[r²SCAN with HSE06 band edges] LiNbO3-type zinc metagermanate (R3c), Zn_i (remark: further charges may be stable): number of unpaired electrons in the +2 charge state = 0.00, number of unpaired electrons in the +1 charge state = 1
[r²SCAN with HSE06 band edges] In2TeO6 (P321), C on O's site, site 6g at 0.09 0.21 0.22 (remark: further charges may be stable): number of unpaired electrons in the +4 charge state = 0.00, number of unpaired electrons in the +3 charge state = 1, number of unpaired electrons in the +2 charge state = 0.00, number of unpaired electrons in the 0 charge state = 0.00
[r²SCAN with HSE06 band edges] orthorhombic NaP (sodium monophosphide) (P212121), O_P, 4a site at (0.15, 0.18, 0.12): number of unpaired electrons in the +1 charge state = 0.00, number of unpaired electrons in the 0 charge state = 1, number of unpaired electrons in the -1 charge state = 0.00
[r²SCAN+rVV10 with HSE06 band edges] MgCdTe2 (I-42d), V on Mg's site: number of unpaired electrons in the +1 charge state = 2, number of unpaired electrons in the 0 charge state = 3
[r²SCAN with HSE06 band edges] KAuS5 (Ibam), P on S's site, site 16k at 0.21 0.18 0.11: number of unpaired electrons in the +1 charge state = 0.00, number of unpaired electrons in the 0 charge state = 1, number of unpaired electrons in the -1 charge state = 0.00
[r²SCAN with HSE06 band edges] diamond-cubic germanium, Cd_Ge (remark: further charges may be stable): number of unpaired electrons in the 0 charge state = 0.00, number of unpaired electrons in the -1 charge state = 1, number of unpaired electrons in the -2 charge state = 0.00
[r²SCAN with HSE06 band edges] rhombohedral CaO6Sc2Ti (R3), Sc_Ca (remark: further charges may be stable; Its formation energy is below zero at every Fermi level, so either the crystal takes up this defect in bulk, or a competing phase that would limit it isn't listed): number of unpaired electrons in the +1 charge state = 0.00, number of unpaired electrons in the 0 charge state = 1
[r²SCAN with HSE06 band edges] In2S3 (R-3c), Mn on In's site: number of unpaired electrons in the +1 charge state = 3, number of unpaired electrons in the 0 charge state = 4, number of unpaired electrons in the -1 charge state = 5
[r²SCAN+rVV10 with HSE06 band edges] C6H2PO2F5 (P21), H vacancy, site 2a at 0.47 0.0 0.89: number of unpaired electrons in the +1 charge state = 0.00, number of unpaired electrons in the 0 charge state = 1, number of unpaired electrons in the -1 charge state = 0.00
[r²SCAN with HSE06 band edges] rhombohedral ZnInGaO4 (IGZO) (R3m), W_In (remark: further charges may be stable): number of unpaired electrons in the +3 charge state = 0.00, number of unpaired electrons in the +2 charge state = 1, number of unpaired electrons in the +1 charge state = 2
[r²SCAN with HSE06 band edges] Na3BP2 (P21/c), O on P's site, site 4e at 0.0 0.72 0.36: number of unpaired electrons in the +1 charge state = 0.00, number of unpaired electrons in the 0 charge state = 1, number of unpaired electrons in the -1 charge state = 0.00
[r²SCAN with HSE06 band edges] majindeite (Mg2Mo3O8), V_Mg, 2b position, fractional coordinates 1/3, 2/3, 0: number of unpaired electrons in the -1 charge state = 1, number of unpaired electrons in the -2 charge state = 0.00